Computed values

MnPb in P213 by PET-OMat-S (machine-learned potential) -> lowest optical phonon at the zone centre (negative if imaginary) 23.19 cm⁻¹
Co-Fe-Al compound Co2FeAl in #123 by r²SCAN -> unscreened plasma energy of free electrons 5.31 eV, least unscreened plasma energy over polarisations 5.23 eV, lowest plasmon 17.56 eV, sunlight absorbed by an opaque piece 43 %, daylight through a 10 nm film 16 %, width of hyperbolic range 0.00 eV
Er-Pd-Ga compound ErPdGa2 in #63 by r²SCAN -> volume 17.9 Å³/atom
LiHAlPO5 in P-1, neutral Al vacancy (site 2 of 2), 36-atom cell by MGGAC -> net spin moment of the cell 2.999 μB
AgCuPO4 in Pbca by r2SCAN+U -> largest spin moment within a sphere 0.73 μB, best other order less best altermagnet -1.7 meV per magnetic atom
LuFeNSe in #123 by PBEsol+SOC (remark: not the ground state) -> density of states within about 0.2 eV of the Fermi level 1.025 states/eV per atom, largest spin moment on one atom 2.905 μB, largest orbital moment on one atom, in size 0.081 μB
ordered Ru2NiAl0.5In2.5 in #139 by PBEsol -> lowest optical phonon at the zone centre (negative if imaginary) 70.33 cm⁻¹
αII-vanadium oxyphosphate, point defect v_O, site 2c at 0.25 0.25 0.75, in the growth that favours it most by r2SCAN+rVV10 with HSE06 band edges (remark: further charges may be stable) -> formation energy with Fermi level at valence band top (charge +2) -3.12 eV, formation energy with Fermi level at valence band top (charge +1) -1.74 eV